crystal  symmetry  method  result
La4Al3O10  I4/mmm  r2SCAN meta-GGA  E_hull 45 meV per atom; energy of cohesion 6.75 eV per atom; density of states at the Fermi level 0.14 per eV per atom; band value of the electronic specific heat coefficient 5.8 mJ/(mol K²); theoretical density 6.68 g/cm3
monoclinic SmK₂P₂S₇  C2  r2SCAN+rVV10  lattice vibrational entropy at 50 K 50 J/(mol K); lattice vibrational entropy at 100 K 136 J/(mol K); lattice vibrational entropy at 200 K 272 J/(mol K); lattice vibrational entropy at 298 K 371 J/(mol K); lattice vibrational entropy at 600 K 564 J/(mol K); lattice vibrational entropy at 1000 K 714 J/(mol K)
tetragonal Al₃Ga₃Ta₂  P4̄m2  r2SCAN meta-GGA  E_hull 0.0 meV per atom; energy of cohesion 4.72 eV per atom; density of states at the Fermi level 0.13 per eV per atom; band value of the electronic specific heat coefficient 2.48 mJ/(mol K²); theoretical density 8.69 g/cm3; ΔE_f with SOC -0.317 eV per atom
orthorhombic Ag₄SrBa  Immm  r2SCAN meta-GGA  E_hull 11 meV per atom; energy of cohesion 2.83 eV per atom; density of states at the Fermi level 0.35 per eV per atom; band value of the electronic specific heat coefficient 4.92 mJ/(mol K²); theoretical density 6.44 g/cm3
tetragonal Ga₃BaGe  I4mm  r2SCAN meta-GGA  E_hull 38 meV per atom; energy of cohesion 3.35 eV per atom; density of states at the Fermi level 0.20 per eV per atom; band value of the electronic specific heat coefficient 2.30 mJ/(mol K²); theoretical density 6.14 g/cm3
orthorhombic Ir₅RhSc₆  Cmmm  r2SCAN meta-GGA  E_hull 2 meV per atom; energy of cohesion 6.55 eV per atom; density of states at the Fermi level 0.21 per eV per atom; band value of the electronic specific heat coefficient 6.1 mJ/(mol K²); theoretical density 11.15 g/cm3; ΔE_f with SOC -1.100 eV per atom
cubic Pd₂HfMg  Fm3̄m  GGA-PBEsol  lowest ω_opt(Γ) (< 0 if imaginary) 102.6 cm⁻¹; directionally averaged linear coefficient of thermal expansion (CTE) at room temperature 11.18 ppm/°C; Grüneisen coefficient at a temperature of 300 K 1.996; heat capacity at constant pressure (300 K) 98.56 J/(mol K); entropy (298.15 K) 154.08 J/(mol K)
orthorhombic Bi₂SnInAu₄  Imma  r2SCAN meta-GGA  E_hull 55 meV per atom; energy of cohesion 3.05 eV per atom; density of states at the Fermi level 0.42 per eV per atom; band value of the electronic specific heat coefficient 7.92 mJ/(mol K²); theoretical density 12.37 g/cm3; ΔE_f with SOC -0.034 eV per atom